| Compound | Space group | Functional | Remark | Result |
|---|---|---|---|---|
| Mg2Hf2GeO8 | C2, no. 5 | AM05 | - | cell volume V 309.2 Å³; number of formula units Z 2 |
| Ta2CrCu | P4/mmm | optB86b-vdW | - | cell volume V (4 atoms) 59.06 Å³; volume per atom 14.77 Å³ |
| Sr2MnO3 | C2/c, no. 15 | PET-OMat-S (machine-learned potential) | not the ground state | cell volume V (48 atoms) 791.4 Å³ |
| YGa3As4 | Pmm2 | PBEsol | - | cell volume V 201.4 Å³; number of atoms in the cell 8; volume per atom 25.17 Å³ |
| Li2CaI4 | C2/m, no. 12 | r²SCAN | - | cell volume V (14 atoms) 517.5 Å³ |
| MoCu2Al | F-43m, no. 216 | LAK | doubtful | cell volume V 226.6 Å³; number of atoms in the cell 16; volume per atom 14.17 Å³ |
| LiAgF2 | R-3m, no. 166 | r²SCAN | - | cell volume V (hexagonal axes, 12 atoms) 142.2 Å³ |
| FePdCu2 | P4mm, no. 99 | r²SCAN | - | cell volume V 50.47 Å³; number of formula units Z 1; volume per atom 12.62 Å³ |
| MnNiN2 | I-42d, no. 122 | r²SCAN | - | cell volume V 154.2 Å³; number of atoms in the cell 16 |
| Ca2TaN3 | C2/c | r²SCAN | - | cell volume V 757.0 Å³; number of atoms in the cell 48 |
| BaGeSi3O9 | P-6c2, no. 188 | r²SCAN | - | cell volume V (28 atoms) 361.5 Å³ |
| InGa2N3 | Cm | PBE | - | cell volume V (24 atoms) 315.8 Å³ |
| In2GaN3 | I-4m2, no. 119 | PBE+D3(BJ) | - | cell volume V 173.0 Å³; number of formula units Z 2 |
| chalcopyrite ZnGeSb2 | - | TM | - | cell volume V (Z = 4) 445.5 Å³ |
| InSb3STeSe4 | Cm | PET-OMAD-S+D3(BJ) (machine-learned potential) | - | cell volume V (20 atoms) 498.6 Å³ |
| Mo2VRh | P4/mmm | rVV10 | - | cell volume V 60.49 Å³; number of atoms in the cell 4 |